DFT results

compound; symmetry; method; volume of the unit cell [Å³]; number of atoms in the cell
ScPtCu; #107; TM; 94.04; 6